Simulation summary

ZrRhPd2 (P4/mmm) | r2SCAN meta-GGA | formation energy relative to the convex hull 28 meV per atom | E_coh per atom 5.62 eV/atom | electronic DOS g(EF) 0.71 per eV per atom | bare Sommerfeld coefficient 6.68 mJ/(mol K²) | crystal density 10.76 g cm⁻³